Computed values

ZnNiScO4 [No. 15] by r2SCAN+U and HSE06 => high-frequency relative permittivity 4.92, lattice contribution to the static dielectric constant 7.31, optical refractive index 2.22, double refraction 0.203, reflectance R (hν < Eg) 0.143, αel 10.3 Å³ per formula unit
MnS6F2 [No. 12] by r2SCAN+rVV10 and HSE06 => high-frequency relative permittivity 4.16, lattice contribution to the static dielectric constant 2.90, optical refractive index 2.04, double refraction 0.235, reflectance R (hν < Eg) 0.117, αel 20.4 Å³ per formula unit
a-Ge0.42As0.17Sb0.1Te0.31 by r2SCAN+rVV10 (remark: a learned potential made the glass) => volumetric mass density 5.452 g cm⁻³, E-modulus 36.430 GPa, average atomic coordination 3.160, average bond length d_avg 2.624 Å, formation energy 0.089 eV/atom
Cr3AgO8 [No. 12] by PBEsol+DMFT => maximum long-time d-shell magnetic moment in the paramagnetic phase 2.742 Bohr magnetons, maximum short-time (τ = 0) d-shell moment 2.951 Bohr magnetons
a-Hf0.63Ti0.2La0.17O1.92 by r2SCAN+rVV10 (remark: a learned potential made the glass; this method failed its lab check; its conductivities tend to be low) => κAF at 300 K 0.795 W/m-K, thermal diffusivity coefficient at 300 K 0.324 mm²/s
MnAu7 [No. 225] by DFT (r2SCAN) => EFG tensor eigenvalue Vzz for Mn -0.13 ×10²¹ V/m², EFG asymmetry parameter η at the Mn site 0.00, magnitude of CQ(Mn) 1.00 MHz, max. NQR freq. (Mn) 0.301 MHz
MgPtPd2 [No. 123], -1% biaxial strain parallel to (001) by DFT (r2SCAN) (remark: without LO-TO splitting) => highest phonon wavenumber at q = 0 (without LO–TO splitting) 265 cm^-1
PbAuF5 [No. 15] by r2SCAN+rVV10 => ρ_calc 7.13 g cm⁻³, formation energy with respect to competing phases 41 meV per atom, cohesive energy per atom 3.41 eV/atom
WIr8 [I4/mmm] by DFT (r2SCAN) (remark: metallic, and in good metals electrons carry most of the heat) => ratio of bulk to shear moduli (K/G) 1.61, speed of longitudinal sound waves 5.54 km/s, shear sound velocity 3.23 km/s, average speed of sound 3.59 km/s, Debye temperature (ΘD) 439 K, minimum phonon thermal conductivity 1.1 W/m-K
lithium niobite (0001) (P63/mmc)/ZnPdF6(0001) (R-3) by r2SCAN+rVV10 with HSE06 band edges => VBO (LiNbO2 − ZnPdF6) 3.06 eV, CBO (LiNbO2 − ZnPdF6) 1.52 eV
Pb3SnO6 [No. 148], -1% [11-20] uniaxial strain by DFT-PBEsol => lowest zone-centre optic mode frequency (negative when imaginary) 64.64 cm^-1, mean clamped-ion dielectric constant 7.542, mean long-wavelength refractive index 2.746
Sc3Cu8 [No. 12] by DFT (r2SCAN) => reflectance at a wavelength of 450 nm 44 %, reflectance at a wavelength of 550 nm 49 %, reflectance at a wavelength of 633 nm 54 %, reflectance at a wavelength of 650 nm 55 %